Calculated properties

crystal  symmetry  system  experiment  theory  remark  result
Ra2BaUO6  P21/c  -  -  DFT (PBEsol)  -  calculated density 8.19 g/cm³
YCoGa5  P4/mmm  -  -  DFT (r2SCAN)  -  calculated density 6.96 g/cm³; E_hull (compound itself excluded from the hull) -1 meV atom⁻¹; atomization energy per atom 3.74 eV per atom; DOS at the Fermi level 0.26 per eV per atom
Ca7UGe8  Cmm2  -  -  DFT (r2SCAN)  -  largest atomic magnetic moment 2.75 Bohr magnetons; magnetic polarization J 0.00 T; magnitude of the spin polarisation of the Fermi-level density of states 0.0 %; energy by which FM order is favored over the best competing order -15 meV per magnetic atom
KMnFeS3  C2221  -  -  DFT (r2SCAN)  -  calculated density 2.85 g/cm³; E_hull (compound itself excluded from the hull) 46 meV atom⁻¹; atomization energy per atom 3.96 eV per atom
LiCu3Br3Cl  R3m  -  -  r2SCAN+rVV10  -  magnetization M 0.00 Bohr magnetons per atom
W3Mo  Cmmm  -  -  DFT (PBE)  -  unit cell dimension a 3.174 Å; b-axis length 4.495 Å; c 9.002 Å
CsPbBiBr6  P21/m  -  -  r2SCAN+rVV10  -  calculated density 5.31 g/cm³; E_hull (compound itself excluded from the hull) 48 meV atom⁻¹; atomization energy per atom 2.87 eV per atom
BaHg7Te  I4/mmm  no spin  -  r2SCAN+rVV10  -  calculated density 10.16 g/cm³; atomization energy per atom 1.50 eV per atom; DOS at the Fermi level 0.142 per eV per atom
ThSc2ZrSb2  P2221  -  -  r2SCAN+rVV10  the magnetic order is undecided  largest atomic magnetic moment 0.55 Bohr magnetons; magnetic polarization J 0.00 T; magnitude of the spin polarisation of the Fermi-level density of states 0.0 %; energy by which FM order is favored over the best competing order -2.5 meV per magnetic atom
Hg2MoO5  P-1  -  -  DFT (r2SCAN)  -  calculated density 7.34 g/cm³; E_hull (compound itself excluded from the hull) 38 meV atom⁻¹; atomization energy per atom 3.82 eV per atom
HfNiGe  F-43m  ε_biax = -2.4% in the (001) plane  -  DFT (r2SCAN)  -  average volume per atom 15.9 A^3/atom
B3N2P  I-4m2  -  -  HSE06@PBE  -  computed E_gap 2.16 eV
SrCoH3  Pm-3m  -  -  DFT (r2SCAN)  -  magnetization M 0.00 Bohr magnetons per atom
Ba9Sr11O20  P4/mmm  -  -  DFT (r2SCAN)  -  computed E_gap 2.14 eV
Li3BiBrCl5  P1  -  -  r2SCAN, of the electrons alone  -  optical refractive index 1.863; optical anisotropy Δn 0.057
AgZn2InSe4  I-42m  -  -  r2SCAN, with polar phonons by Feynman's polaron  -  electron large-polaron effective mass 0.104 mₑ
Ba3Te2O9  P63/mmc  -  -  DFT (r2SCAN)  -  high-frequency dielectric constant ε∞ 3.58; frequency of the lowest-lying optic mode at the zone centre 51 cm⁻¹; ω_max(Γ) with LO–TO splitting 765 cm⁻¹; mean polar phonon frequency 108 cm⁻¹
La2Au2Cd  P4/mbm  -  -  linear response in r2SCAN  -  e-ph coupling parameter λ from the r²SCAN meta-GGA 0.60
CaCu5-type SrCu5  P6/mmm  -  -  DFT (r2SCAN)  -  width of the hyperbolic energy window 0.00 eV; chroma in the L*a*b* color space 6; lightness L* 82; a* (CIE 1976 L*a*b*) 0.00; colour coordinate b* 6; lowest plasma energy ħω_p over all polarisations 4.81 eV
CsHfS2  R-3m  wavelength: 633, thickness: 10  -  DFT (PBE)  -  chroma in the L*a*b* color space 34; solar-weighted absorptance of a planar surface 64 %; luminous transmittance in daylight (10 nm film) 86 %; width of the hyperbolic energy window 0.92 eV; reflectance contrast between polarisations at 633 nm 16 points
fcc Ca  Fm-3m  -  linear thermal expansion coefficient 22.3 10⁻⁶/K (273 to 673 K), Grüneisen parameter 1.16 (from cV/beta extrapolated to 0 K)  DFT (PBE)  doubtful  average linear thermal expansion coefficient at room temperature 21.10 10⁻⁶/K; Grüneisen coefficient at a temperature of 300 K 1.118
Tm6ReO12  R-3  -  -  DFT (r2SCAN)  -  formation energy from the elements -3.57 eV per atom
KMgH3  Pm-3m  -  -  vdW-DF-cx  -  lowest Γ-point phonon frequency excluding acoustic modes (imaginary reported as negative) 186.9 cm⁻¹
spinel Y2CdSe4  Fd-3m  -  -  DFT (r2SCAN)  -  calculated density 4.99 g/cm³; E_hull (compound itself excluded from the hull) 3 meV atom⁻¹; atomization energy per atom 4.57 eV per atom